DFT results

AgIn5Se8 (space group P-42m, No. 111), substitutional F on the Se site, 4n site at (0.28, 0.28, 0.88); r2SCAN+rVV10 with HSE06 band edges; ε(+/0) − E_v: 1.17 eV; E_c − ε(+/0): 0.02 eV
Na2HgSiSe4 (space group I-42m, No. 121); hybrid DFT (HSE06); softest optical mode frequency at q = 0 (negative if unstable): 35.67 cm-1
CaBi2IrO8 (space group Cmmm); DFT (r2SCAN); g(E_F): 0.11 per eV per atom
HfRu2P2 (space group I4/mmm, No. 139); AM05 (remark: doubtful: it includes the strain energy of another functional's geometry); formation energy per atom: -0.9 eV per atom
austinite calcium zinc arsenate hydroxide; DFT (r2SCAN); electron effective mass m_n* (density of states): 0.43 mₑ; CB effective density of states at 300 K: 7e+18 cm⁻³; CB1–CB2 separation: 1.34 eV; hole mass: 2.9 mₑ; effective hole mass for density of states calculations: 5.8 mₑ; effective valence band density of states (300 K): 3.5e+20 cm⁻³
ordered Ba0.5Ca1.5Si5O3N6 (space group P1, No. 1); DFT (r2SCAN) (remark: signs depend on the cell's orientation); second-order NLO tensor element d13: -1.15 pm/V; second-order NLO tensor element d11: 1.05 pm/V; second-order NLO tensor element d33: 0.77 pm/V; second-order NLO tensor element d14: -0.61 pm/V; second-order NLO tensor element d32: 0.49 pm/V; second-order NLO tensor element d31: 0.48 pm/V
Ba2GaBiO (space group P2_1/m, No. 11); hybrid DFT (HSE06); calculated E_g^dir: 0.62 eV; bandgap calculated with spin–orbit coupling (SOC): 0.42 eV; calculated spin-orbit-corrected direct band-gap energy: 0.47 eV
Y4Sb2AsTe (space group P2/m); r2SCAN+rVV10; L*: 66; a*: -1; b* (CIELAB color): 0.00; CIELAB chroma C*: 1
TaCoIr (space group P6_3/mmc, No. 194); DFT (r2SCAN); Co quadrupolar coupling magnitude: 73.1 MHz; frequency of the uppermost Co NQR line: 15.7 MHz
Cr3C2 (space group Pnma); DFT (r2SCAN); C44: 206 GPa; C55: 134 GPa; C66: 219 GPa
Ca3MgO4 (space group Cmmm, No. 65); DFT (r2SCAN); crystal density: 3.41 g/cm^3; energy above the lowest-energy combination of other phases: 85 meV per atom; cohesive energy (E_coh): 5.49 eV per atom
SrSF6 (space group C2/m, No. 12); DFT (PBEsol); formation energy per atom: -2.4 eV per atom